DFT results

formula; symmetry; theory; result
Sb1 Ta1 Ti1; I4/mmm, #139; r2SCAN+SOC; "conventional cell volume 233.2 Å³; number of formula units Z 4; volume per atom 19.43 Å³"
Al2 As3 B1 Ga1 N1; Amm2, #38; SevenNet-0 (machine-learned potential); "conventional cell volume 280.9 Å³; number of formula units Z 2"
AgMnBr3; C2/m; DFT-HSE06; conventional cell volume (20 atoms) 572.8 Å³
FeSi-type cobalt monosilicide; -; GFN1-xTB (tight binding); "conventional cell volume 91.87 Å³; number of atoms in the cell 8"
Cu3Al5; P2/m; PET-MAD-S 1.6 (machine-learned potential); "conventional cell volume 111.7 Å³; number of formula units Z 1"
Mn2Fe3Co2; I4mm; MEAM (force field); "conventional cell volume 163.9 Å³; number of formula units Z 2; volume per atom 11.70 Å³"
LaIrPdSn2; P21/m; DFT-r2SCAN; "conventional cell volume 224.5 Å³; number of atoms in the cell 10"
Nb1 Si8 Ti3; Pmm2, #25; DFT-PBEsol; "conventional cell volume (Z = 1) 168.8 Å³; volume per atom 14.07 Å³"